At the r2SCAN+rVV10 level, RuAl(110)/MgF2(100) (rutile type) shows a spacing of 2.26 Å. According to r2SCAN+rVV10, Fm-3m Pt(100) on I-42m Cu2ZnGeSe4(001) (remark: this method failed a lab check: work of separation) has a work of separation of 1.81 J/m². According to r2SCAN meta-GGA, Sn6PtY2 [Cmmm] has a density of 7.97 g/cm³, an energy above competing phases of 22 meV/atom, a cohesive energy of 4.31 eV/atom and a states at Fermi level of 0.34 per eV per atom. According to r2SCAN meta-GGA, SnAu2Y2 [P4/mbm] has a states at Fermi level with spin-orbit coupling of 0.35 per eV per atom.